Computed values

Compound & Space group & Functional & Result \\
\hline
tetragonal Mg$_{2}$STe & I$\bar{4}$2d, tetragonal & DFT-PBEsol & volume of the conventional unit cell 437.8 Å³; number of formula units Z 4 \\
tetragonal AgCuCdGeS$_{4}$ & I$\bar{4}$, tetragonal & DFT-r2SCAN & volume of the conventional unit cell 340.6 Å³; number of atoms in the cell 16 \\
hexagonal WMoSe$_{4}$ & P$\bar{6}$m2, hexagonal & DFT (LDA) & volume of the conventional unit cell 117.3 Å³; number of atoms in the cell 6 \\
rhombohedral LaFAt$_{2}$ & R3m, rhombohedral & HSE06+D3(BJ) & volume of the conventional unit cell (hexagonal axes, Z = 3) 372.8 Å³ \\
CeTl & Pmmm & DFT-r2SCAN & volume of the conventional unit cell 57.90 Å³; number of atoms in the cell 2 \\
Li3La & P4/mmm & DFT-PBEsol & volume of the conventional unit cell 103.7 Å³; number of formula units Z 1; volume per atom 25.91 Å³ \\
trigonal SnSi$_{3}$ & P3m1, trigonal & MS2 & volume of the conventional unit cell 93.53 Å³; number of formula units Z 1 \\
trigonal NbWSe$_{2}$S$_{2}$ & P3m1, trigonal & PBE+D3(BJ) & volume of the conventional unit cell 115.4 Å³; number of atoms in the cell 6 \\